Simulation summary

Within r²SCAN+rVV10, Hf₃N₂S (P6₃/mmc) is found to have a bandwidth of hyperbolic dispersion of 0.00 eV, a chroma C* of 7, a CIE L* of 88, a redness (a*) of -6, a b* of 3 and a lowest plasma energy ħω_p over all polarisations of 3.18 eV.
HfZr3OCl4 (R3m) was studied in r²SCAN+rVV10, where its bandwidth of hyperbolic dispersion equals 0.00 eV, its chroma C* equals 3, its CIE L* equals 65, its redness (a*) equals 2, its b* equals -1 and its fraction of incident solar radiation absorbed by a flat surface equals 66 %.
GaPd (Pm-3m) was studied in r2SCAN meta-GGA, where its bandwidth of hyperbolic dispersion equals 0.00 eV, its chroma C* equals 10, its CIE L* equals 78, its redness (a*) equals 6, its b* equals 7 and its lowest plasma energy ħω_p over all polarisations equals 7.51 eV.
PRuTa (Pnma) was studied in r2SCAN meta-GGA, where its bandwidth of hyperbolic dispersion equals 0.00 eV, its chroma C* equals 2, its CIE L* equals 79, its redness (a*) equals 1, its b* equals 1 and its fraction of incident solar radiation absorbed by a flat surface equals 44 %.
LiCaAl4 (F-43m) was studied in r2SCAN meta-GGA, where its bandwidth of hyperbolic dispersion equals 0.00 eV, its chroma C* equals 11, its CIE L* equals 80, its redness (a*) equals 11, its b* equals -2 and its lowest plasma energy ħω_p over all polarisations equals 6.59 eV.
BaZnSb2 (I4/mmm) was studied in r2SCAN meta-GGA, where its bandwidth of hyperbolic dispersion equals 1.17 eV, its chroma C* equals 17, its CIE L* equals 63, its redness (a*) equals 2, its b* equals -17 and its lowest plasma energy ħω_p over all polarisations equals 0.66 eV.
AlAuLi (P6₃/mmc) was studied in r2SCAN meta-GGA, where its bandwidth of hyperbolic dispersion equals 0.00 eV, its chroma C* equals 10, its CIE L* equals 90, its redness (a*) equals -3, its b* equals 10 and its lowest plasma energy ħω_p over all polarisations equals 7.24 eV.
Within r2SCAN meta-GGA, ThSbTe (P4/nmm) is found to have a bandwidth of hyperbolic dispersion of 0.82 eV, a chroma C* of 8, a CIE L* of 66, a redness (a*) of -1, a b* of -8 and a lowest plasma energy ħω_p over all polarisations of 0.92 eV.
AgCa₂Si₃ (Fmmm) was studied in r2SCAN meta-GGA, where its bandwidth of hyperbolic dispersion equals 0.02 eV, its chroma C* equals 4, its CIE L* equals 71, its redness (a*) equals -1, its b* equals -4 and its lowest plasma energy ħω_p over all polarisations equals 1.61 eV.
Within r2SCAN meta-GGA, TiNb8C8 (P-31m) is found to have a bandwidth of hyperbolic dispersion of 0.00 eV, a chroma C* of 13, a CIE L* of 79, a redness (a*) of 1, a b* of 13 and a lowest plasma energy ħω_p over all polarisations of 2.73 eV.
nickeline (NiAs) (P63/mmc) was studied in r2SCAN meta-GGA, where its bandwidth of hyperbolic dispersion equals 0.00 eV, its chroma C* equals 18, its CIE L* equals 83, its redness (a*) equals -2, its b* equals 18 and its lowest plasma energy ħω_p over all polarisations equals 6.53 eV.
NiSiTh (I4₁md) was studied in r2SCAN meta-GGA, where its bandwidth of hyperbolic dispersion equals 0.00 eV, its chroma C* equals 3, its CIE L* equals 77, its redness (a*) equals 0.00, its b* equals 2 and its lowest plasma energy ħω_p over all polarisations equals 2.65 eV.
Mg₃SrTl (I4mm) was studied in r2SCAN meta-GGA, where its bandwidth of hyperbolic dispersion equals 0.00 eV, its chroma C* equals 6, its CIE L* equals 82, its redness (a*) equals 5, its b* equals 3 and its lowest plasma energy ħω_p over all polarisations equals 5.04 eV.
Within r2SCAN meta-GGA, ZrMoP2 (Imm2) is found to have a bandwidth of hyperbolic dispersion of 0.00 eV, a chroma C* of 4, a CIE L* of 77, a redness (a*) of -2, a b* of 4 and a lowest plasma energy ħω_p over all polarisations of 1.29 eV.
Within r2SCAN meta-GGA, FrHg2 (Imma) is found to have a bandwidth of hyperbolic dispersion of 0.00 eV, a chroma C* of 20, a CIE L* of 49, a redness (a*) of 5, a b* of -19 and a lowest plasma energy ħω_p over all polarisations of 2.65 eV.
Within r2SCAN meta-GGA, Ga₃Li₂Zn (R-3m) is found to have a bandwidth of hyperbolic dispersion of 0.00 eV, a chroma C* of 1, a CIE L* of 90, a redness (a*) of 0.00, a b* of -1 and a lowest plasma energy ħω_p over all polarisations of 5.01 eV.
Bi₃TeTh (P4/nmm) was studied in r2SCAN meta-GGA, where its bandwidth of hyperbolic dispersion equals 0.00 eV, its chroma C* equals 7, its CIE L* equals 82, its redness (a*) equals -1, its b* equals 7 and its lowest plasma energy ħω_p over all polarisations equals 1.70 eV.
Al₆Rh₄Y (P-6m2) was studied in r2SCAN meta-GGA, where its bandwidth of hyperbolic dispersion equals 0.00 eV, its chroma C* equals 6, its CIE L* equals 80, its redness (a*) equals 0.00, its b* equals 6 and its lowest plasma energy ħω_p over all polarisations equals 2.96 eV.
Within r²SCAN+rVV10, KNb₂S₄ (P-6m2) is found to have a bandwidth of hyperbolic dispersion of 0.43 eV, a chroma C* of 7, a CIE L* of 61, a redness (a*) of 0.00, a b* of -7 and a fraction of incident solar radiation absorbed by a flat surface of 72 %.
Within r2SCAN meta-GGA, BMoRh (Pnma) is found to have a bandwidth of hyperbolic dispersion of 0.00 eV, a chroma C* of 1, a CIE L* of 82, a redness (a*) of 0.00, a b* of 1 and a lowest plasma energy ħω_p over all polarisations of 2.88 eV.
CCaGaSc₂ (P4/mmm) was studied in r2SCAN meta-GGA, where its bandwidth of hyperbolic dispersion equals 0.00 eV, its chroma C* equals 9, its CIE L* equals 73, its redness (a*) equals 2, its b* equals -9 and its lowest plasma energy ħω_p over all polarisations equals 1.29 eV.
Within r²SCAN+rVV10, BCLi₂ (P-6m2) is found to have a bandwidth of hyperbolic dispersion of 1.24 eV, a chroma C* of 45, a CIE L* of 73, a redness (a*) of -6, a b* of 44 and a lowest plasma energy ħω_p over all polarisations of 0.86 eV.
Within r²SCAN+rVV10, antiperovskite AlCY₃ is found to have a bandwidth of hyperbolic dispersion of 0.00 eV, a chroma C* of 9, a CIE L* of 74, a redness (a*) of 1, a b* of -9 and a fraction of incident solar radiation absorbed by a flat surface of 54 %.
Li7Lu2Ir3 (P4/mmm) was studied in r2SCAN meta-GGA, where its bandwidth of hyperbolic dispersion equals 0.00 eV, its chroma C* equals 12, its CIE L* equals 83, its redness (a*) equals 0.00, its b* equals 12 and its lowest plasma energy ħω_p over all polarisations equals 3.53 eV.